{"compound": "Li5Zr3S8", "space_group": "R-3m, rhombohedral", "method": "r2SCAN, harmonic, at constant volume", "harmonic vibrational heat capacity at 298 K calculated with r2SCAN [J/(mol K)]": 362}
{"compound": "B6AsP5", "space_group": "C222, orthorhombic", "method": "r2SCAN, harmonic, at constant volume", "harmonic vibrational heat capacity at 298 K calculated with r2SCAN [J/(mol K)]": 179}
{"compound": "TiCu4Ag", "space_group": "F-43m", "method": "r2SCAN, harmonic, at constant volume", "harmonic vibrational heat capacity at 298 K calculated with r2SCAN [J/(mol K)]": 141.0}
{"compound": "Ba2SnS4", "space_group": "P21/c", "method": "r2SCAN, harmonic, at constant volume", "harmonic vibrational heat capacity at 298 K calculated with r2SCAN [J/(mol K)]": 163.1}
{"compound": "BaCd", "space_group": "Pm-3m, cubic", "method": "r2SCAN, harmonic, at constant volume", "harmonic vibrational heat capacity at 298 K calculated with r2SCAN [J/(mol K)]": 49.6}
{"compound": "KLiZn3O4", "space_group": "Cm", "system": "element: K", "method": "r2SCAN, harmonic, at constant volume", "harmonic vibrational heat capacity at 298 K calculated with r2SCAN [J/(mol K)]": 182.7}
{"compound": "CsTlBa2V2O8", "space_group": "P21, monoclinic", "method": "r2SCAN, harmonic, at constant volume", "harmonic vibrational heat capacity at 298 K calculated with r2SCAN [J/(mol K)]": 280}
{"compound": "SnSbP", "space_group": "Pbam, orthorhombic", "method": "r2SCAN+rVV10, harmonic, at constant volume", "harmonic vibrational heat capacity at 298 K calculated with r2SCAN [J/(mol K)]": 69.9}